Simulation summary

DFT-r2SCAN gives Hf12Li3MgN16 [Amm2] a formation energy of -1.82 eV/atom.
PET-OMAD-S (machine-learned potential) predicts that AlIn2PSb2 [I-4m2] has a formation energy of -0.11 eV/atom.